Task: estimate the r2SCAN+rVV10 result for SrCa2O3 [#164].
Answer: unit cell volume 88.33 Å³, number of atoms in the cell 6 and volume per atom 14.72 Å³

Task: estimate the r2SCAN result for MgNiSc3N4 [Cmcm].
Answer: unit cell volume 414.4 Å³ and number of atoms in the cell 36

Task: estimate the PBEsol result for Cs2SbF6 [Fm-3m].
Answer: volume of the conventional unit cell (36 atoms) 777.5 Å³

Task: estimate the r2SCAN result for IrAsP [#14].
Answer: unit-cell volume (12 atoms) 196.7 Å³

Q: What does HSE06 give for ordered Sn0.5Si2.5N4 [#216]?
A: The volume of the unit cell is 502.0 Å³, the number of atoms in the cell is 56 and the volume per atom is 8.965 Å³.

Task: estimate the PET-OMat-S (machine-learned potential) result for chalcopyrite CuAlSe2 [#122].
Answer: cell volume V (Z = 4) 354.6 Å³ and volume per atom 22.16 Å³

Q: What does PBEsol give for TaZrCu [I4mm]?
A: The volume of the conventional unit cell (Z = 2) is 101.5 Å³.

Task: estimate the r2SCAN+rVV10 result for In2AsS [#123].
Answer: volume of the conventional unit cell 88.20 Å³ and number of formula units Z 1